Calculated properties

Compound & Symmetry & Functional & Density ρ [g/cc] & Signed distance to the hull of all other phases (positive above) [meV/atom] & Cohesive energy per atom [eV per atom] \\
\hline
Y$_2$GeTe$_4$ & P1 & r2SCAN+rVV10 & 5.55 & 21 & 4.45 \\
CaYAlO$_4$ (calcium yttrium aluminate) & I4mm & r²SCAN & 4.67 & 16 & 6.52 \\